r2SCAN predicts that Mo2Pd3Pt4 [C2/m, monoclinic] has a ΔE_hull of 27 meV per atom, a cohesive energy of 5.38 eV atom⁻¹, a DOS at the Fermi level of 0.57 per eV per atom, an unrenormalised electronic heat capacity coefficient of 12.06 mJ/(mol K²), a density ρ of 15.89 g cm⁻³ and a formation energy with SOC of -0.228 eV atom⁻¹.
r2SCAN gives Sc2Mg3Zr2 [Cmmm] a ΔE_hull of 94 meV per atom, a cohesive energy of 3.47 eV atom⁻¹, a DOS at the Fermi level of 0.72 per eV per atom, an unrenormalised electronic heat capacity coefficient of 11.83 mJ/(mol K²) and a density ρ of 3.48 g cm⁻³.
r2SCAN predicts that TiPd5Zn4 [P4/mmm, tetragonal] has a ΔE_hull of 17 meV per atom, a cohesive energy of 3.70 eV atom⁻¹, a DOS at the Fermi level of 0.37 per eV per atom, an unrenormalised electronic heat capacity coefficient of 8.7 mJ/(mol K²) and a density ρ of 9.82 g cm⁻³.
r2SCAN predicts that FeZn2Ga [I4/mmm] has a ΔE_hull of 64 meV per atom, a cohesive energy of 2.61 eV atom⁻¹, a DOS at the Fermi level of 0.34 per eV per atom, an unrenormalised electronic heat capacity coefficient of 3.16 mJ/(mol K²) and a density ρ of 8.02 g cm⁻³.
r²SCAN+rVV10 gives Y2Sb [I4/mmm, tetragonal] a ΔE_hull of 30 meV per atom, a cohesive energy of 4.79 eV atom⁻¹, a DOS at the Fermi level of 0.83 per eV per atom, an unrenormalised electronic heat capacity coefficient of 5.85 mJ/(mol K²), a density ρ of 5.95 g cm⁻³ and a formation energy with SOC of -0.963 eV atom⁻¹.
r2SCAN predicts that NbCoZn [P-62m] has a ΔE_hull of 106 meV per atom, a cohesive energy of 4.29 eV atom⁻¹, a DOS at the Fermi level of 0.42 per eV per atom, an unrenormalised electronic heat capacity coefficient of 3.00 mJ/(mol K²) and a density ρ of 8.65 g cm⁻³.
r2SCAN gives Cu4Au [I4/m, tetragonal] a ΔE_hull of 10 meV per atom, a cohesive energy of 3.82 eV atom⁻¹, a DOS at the Fermi level of 0.28 per eV per atom, an unrenormalised electronic heat capacity coefficient of 3.25 mJ/(mol K²), a density ρ of 11.76 g cm⁻³ and a formation energy with SOC of -0.033 eV atom⁻¹.
r2SCAN gives La3Ir2Zn9 [Immm, orthorhombic] a ΔE_hull of 61 meV per atom, a cohesive energy of 3.22 eV atom⁻¹, a DOS at the Fermi level of 0.57 per eV per atom, an unrenormalised electronic heat capacity coefficient of 18.9 mJ/(mol K²), a density ρ of 8.75 g cm⁻³ and a formation energy with SOC of -0.414 eV atom⁻¹.